Calculated properties

r2SCAN+rVV10 predicts that ScTlS$_{2}$ in P6$_{3}$/mmc, hexagonal has a unit cell volume (Z = 2) of 182.4 Å³.
DFT (PBEsol) gives In$_{2}$Cu in Cmmm, orthorhombic a volume of the unit cell (12 atoms) of 236.1 Å³.
r2SCAN+rVV10 gives BiCuSr in P6$_{3}$/mmc, hexagonal a unit cell volume of 162.9 Å³ and a number of formula units Z of 2.
MACE-MPA-0 (machine-learned potential) predicts that perovskite SnBaO$_{3}$ has a cell volume (Z = 1) of 73.24 Å³ and a volume per atom of 14.65 Å³.
r2SCAN+rVV10 gives AlMn$_{5}$Te$_{8}$ in P3m1, trigonal a unit cell volume of 721.3 Å³ and a number of formula units Z of 2.
r2SCAN+D4 predicts that CO$_{2}$ in P4$_{2}$/mnm, tetragonal has a unit-cell volume of 81.26 Å³, a number of atoms in the cell of 6 and a volume per atom of 13.54 Å³.
DFT (PBEsol) predicts that Cu3TiS4 in P-43m has a unit-cell volume (Z = 1) of 155.1 Å³.
r2SCAN meta-GGA gives TcLi$_{4}$H$_{6}$ in C2/c, monoclinic a cell volume of 388.5 Å³ and a number of atoms in the cell of 44.
DFT-LDA gives In$_{2}$Cu$_{4}$TiSc in P4/mmm, tetragonal a volume of the conventional unit cell (8 atoms) of 116.5 Å³.
SevenNet-l3i5 (machine-learned potential) gives GaYCu$_{2}$S$_{4}$ in I$\bar{4}$, tetragonal a cell volume (16 atoms) of 341.6 Å³.
DFT (PBEsol) gives Cd$_{2}$MgS$_{2}$Se in I4mm, tetragonal a cell volume (12 atoms) of 240.5 Å³.
PET-MAD-S 1.6+D3(BJ) (machine-learned potential) predicts that HfAu$_{3}$NaTe$_{4}$ in P$\bar{4}$3m, cubic has a cell volume of 271.0 Å³, a number of formula units Z of 1 and a volume per atom of 30.11 Å³.
DFT (PBEsol) gives Ga$_{3}$AsP$_{2}$ in Cmc2$_{1}$, orthorhombic a conventional cell volume (24 atoms) of 501.6 Å³ and a volume per atom of 20.90 Å³.
MS1 gives Zn$_{2}$BeMgO$_{4}$ in P3m1, trigonal a cell volume V (Z = 1) of 86.29 Å³.
PET-MAD-S 1.6 (machine-learned potential) predicts that NbMoHf$_{2}$N$_{4}$ in P$\bar{6}$m2, hexagonal has a conventional cell volume (8 atoms) of 86.67 Å³ and a volume per atom of 10.83 Å³.
SCAN predicts that Cu$_{2}$CeSi$_{2}$ in I4/mmm, tetragonal has a unit-cell volume (10 atoms) of 158.0 Å³.
SevenNet-l3i5+D3(BJ) (machine-learned potential) gives ScBaO$_{2}$I in Cmcm, orthorhombic a conventional cell volume (20 atoms) of 481.9 Å³ and a volume per atom of 24.10 Å³.
r2SCAN meta-GGA predicts that AlScN$_{2}$ in I4$_{1}$/amd, tetragonal has a unit cell volume (16 atoms) of 160.0 Å³.
DFT-LDA gives Hg2Ge2P3Sb in C2 a unit cell volume of 375.2 Å³ and a number of atoms in the cell of 16.
r2SCAN meta-GGA gives RhRb$_{3}$H$_{4}$ in I4/mmm, tetragonal a conventional cell volume of 301.9 Å³ and a number of atoms in the cell of 16.
r2SCAN meta-GGA gives LuNpF8 in P422, No. 89 a cell volume (Z = 1) of 125.1 Å³.
optB86b-vdW predicts that SnPbGe2 in P-4m2 has a volume of the unit cell of 125.1 Å³, a number of formula units Z of 1 and a volume per atom of 31.28 Å³.
r2SCAN meta-GGA predicts that GePoO4 in I41/amd has a cell volume (24 atoms) of 319.4 Å³.
rev-vdW-DF2 gives 1T-PdTe$_{2}$ a unit cell volume of 74.22 Å³ and a number of formula units Z of 1.